Simulation summary

ordered Mg0.25Zn0.25Cd0.5S0.5Se0.5 in #6 by SCAN+rVV10 => volume 24.4 Å³/atom
Ce3Al4Si6 in P-3m1 by r2SCAN meta-GGA => magnetisation 0.13 T, spin polarisation at Fermi level 21 %
Ni2ZrSc3 in #26 by r2SCAN meta-GGA => permittivity at 633 nm (ε1) 3.2, permittivity at 633 nm (ε2) 19
Lu2O3 in Ia-3, Ce on Lu's site, site 8a at 0 0 0 by r²SCAN with HSE06 band edges => emission width at 300 K (hole capture at charge 0) 0.64 eV
ScGa(BO3)2 in R-3 by r2SCAN meta-GGA => density 4.16 g/cm³, energy above competing phases 0 meV/atom, cohesive energy 6.44 eV/atom
Zn5Au2Mn in #139 by r2SCAN meta-GGA => states at the Fermi level 0.30 per eV per atom
LaSeO3F in #11, electrons in the conduction band by r²SCAN with spin–orbit coupling => Seebeck coefficient at 600 K (doping 1e+18 per cm³) -756 μV/K, Seebeck coefficient at 600 K (doping 1e+19 per cm³) -558 μV/K, Seebeck coefficient at 600 K (doping 1e+20 per cm³) -361 μV/K, Seebeck coefficient at 600 K (doping 1e+21 per cm³) -170 μV/K
La4IrO7 in C2/m by r2SCAN meta-GGA (remark: the magnetic order is undecided) => net moment 0.01 μB/atom
GaSb (110) grown on Dy2O3 (110) by r²SCAN+rVV10 => work of separation 0.58 J/m², shortest distance across 1.88 Å, interface dipole 1.35 eV
AlLuZnSe4 in #82 by HSEsol => calculated smallest direct gap 3.544 eV, median energy of the optical transitions 6.308 eV
ZnSe (100) grown on SiS2 (010) by r²SCAN+rVV10 => work of separation 0.332 J/m², shortest distance across 2.93 Å, interface dipole 0.824 eV
Sb2OSe2 in C2/m, at 300 K by r²SCAN+rVV10 => frequency below which heat is carried (50%) 41 cm-1, frequency below which heat is carried (90%) 285 cm-1
V8Ru in I4/mmm by DFT (PBEsol) => density of states within about 0.2 eV of the Fermi level 1.221 states/eV per atom
BiGa2As in #115 by r²SCAN+rVV10 => electrons per atom (filled shells, Ga 4s) 1.1, band centre from the Fermi level (filled shells, Ga 4s) -7.04 eV, electrons per atom (filled shells, Ga 4p) 1.9, electrons per atom (filled shells, Bi 6s) 1.5, band centre from the Fermi level (filled shells, Bi 6s) -11.27 eV, electrons per atom (filled shells, Bi 6p) 3.3
In2Ag6Ni3 in #12 by HSE12s+SOC => calculated band gap 0.00 eV
AlZnLa3S7 in #173, antisite La on the Zn sublattice by HSE06 hybrid DFT => transition level above valence band (+1/0) 2.75 eV, transition level below conduction band (+1/0) 0.56 eV, transition level above valence band (0/-1) 2.78 eV, transition level below conduction band (0/-1) 0.53 eV